| formula | space group | theory | result |
|---|---|---|---|
| AgF4Ni | P2_1/c | r2SCAN+rVV10 | cell volume 139.8 Å³; number of atoms in the cell 12 |
| CMo2SiY | Cmcm | r²SCAN | unit cell volume 322.2 Å³; number of atoms in the cell 20 |
| Bi2Sb4SeTe8 | P3m1 | HSE06+D3 | conventional cell volume (Z = 1) 484.3 Å³; volume per atom 32.29 Å³ |
| CuRu5W2 | Amm2 | HSE | volume of the unit cell (16 atoms) 218.2 Å³ |